Computed values

r2SCAN+rVV10 shifted to the HSE06 gap predicts that Ba2Ta2S7 in C2/m has a threshold energy for direct absorption of 1 per micrometer of 3.03 eV, a computed optical absorption onset relative to Eg of 0.27 eV, a threshold energy for direct absorption of 10 per micrometer of 3.14 eV, a direct absorption coefficient at 589 nm of 0.00 per μm and an ideal solar cell efficiency η (thickness L = 0.5 μm, direct absorption) of 4.1 %.
DFT-PBEsol predicts that MoBaS₃ in Pm-3m (remark: without LO-TO splitting) has a maximum zone-center phonon frequency (no LO-TO splitting) of 345 cm⁻¹.
r2SCAN+rVV10 and HSE06 gives C₁₂H₈Cl₂MnN₄ in P2₁/c an optical dielectric constant of 2.89, an ε_ionic of 1.43, a refractive index n of 1.70, a birefringence Δn of 0.292, a below-bandgap Fresnel reflectance of 0.067 and an electronic polarizability of 28.7 Å³ per formula unit.
DFT-r2SCAN predicts that NbHf in P2₁/m has a CIE 1976 lightness of 78, a redness (a*) of 5, a CIELAB b* of 7 and a C* (CIELAB color) of 9.
DFT-HSE06 predicts that a Sn_Hf-Sn_Hf pair in monoclinic hafnium dioxide (remark: some electrons of Sn_Hf–Sn_Hf(-4) may be the host's own; the host may rearrange around Sn_Hf–Sn_Hf(-4)) has a metastable ε(3-/4-) − Ev of 4.63 eV and a metastable Ec − ε(3-/4-) of 1.05 eV.
r2SCAN + SOC predicts that negative charge carriers (e⁻) in PbBrCl (lead chlorobromide) in Pnma has a Seebeck coefficient at 300 K and a carrier concentration of 1e+18 cm⁻³ of -650 μV K⁻¹, a Seebeck coefficient at 300 K and a carrier concentration of 1e+19 cm⁻³ of -452 μV K⁻¹, a Seebeck coefficient at 300 K and a carrier concentration of 1e+20 cm⁻³ of -259 μV K⁻¹ and a Seebeck coefficient at 300 K and a carrier concentration of 1e+21 cm⁻³ of -101 μV K⁻¹.
DFT-r2SCAN predicts that MoMgRa₂O₆ in Fm-3m has a distance between the nearest molybdenum and oxygen atoms of 1.94 Å, a distance between the nearest magnesium and oxygen atoms of 2.17 Å and a distance between the nearest radium and oxygen atoms of 2.91 Å.
DFT-r2SCAN gives Zn4P6ON12 in I-43m a VB1–VB2 splitting of 0.00 eV.
r2SCAN with HSE06 band edges gives O vacancy in YTa3O9 in P21/m (site 2e at 0.1 0.25 0.98) (remark: further charges may be stable; By its imaginary polar vibration the perfect crystal would distort at 0 K, and these numbers are for the undistorted form) a ZPL for capture of a valence-band hole (initial charge state +1) of 4.74 eV, a relaxation energy for hole capture in charge state +1 of 0.71 eV, a mean phonon energy ħω for hole capture at q = +1 of 86 meV, a Huang–Rhys factor (lower bound) for hole capture in the +1 charge state of 8.3, a classical nonradiative hole-trapping barrier (defect charge +1 before capture) of 5.69 eV and a luminescence peak if a centre of charge +1 captures a hole radiatively of 4.03 eV.
DFT-r2SCAN gives Al₂Hf₅C₃ in R-3m a reflectance (λ = 450 nm) of 43 %, a reflectance (λ = 550 nm) of 43 %, a reflectance (λ = 633 nm) of 50 % and a reflectance (λ = 650 nm) of 50 %.
DFT-r2SCAN predicts that Mn3RuN in Pmmm has a plasma energy of 2.77 eV, a root mean square (RMS) electron velocity on the Fermi surface of 2.53 ×10⁵ m/s, a ρ·λ of 17.7 ×10⁻¹⁶ Ω m², a lowest Drude plasma frequency of 1.82 eV, a maximum plasma frequency of 3.86 eV and a ρ × λ (best axis) of 9.66 ×10⁻¹⁶ Ω m².
DFT-r2SCAN gives La₂Be₂O₅ (BEL) in C2/c (absolute temperature 300 K) a frequency below which phonons contribute 50% of κL of 106 cm⁻¹ and a frequency below which phonons contribute 90% of κL of 486 cm⁻¹.
DFT-r2SCAN gives Al₃Ga₄AgLa₂ in P-4m2 a volume-normalized absorption cross section of a small nanosphere in water (400–700 nm) of 12 μm²/μm³ and a volume-normalized absorption cross section of a small nanosphere in water (700–1350 nm) of 4.1 μm²/μm³.
r2SCAN+rVV10 predicts that a (001) slab of Y₂O₂(CO₃) (yttrium dioxycarbonate) in C2/c has a surface ionisation potential from a semi-local functional of 6.51 eV and an E_vac − E_CBM (semilocal DFT) of 1.53 eV.
DFT-PBEsol gives Hg₂Cd₂MgSe₅ in R3m a volume per atom of 28 A^3/atom.
DFT-r2SCAN gives PtCu6 in R-3 (on the lattice of NiCu6) a K0 of 251 GPa.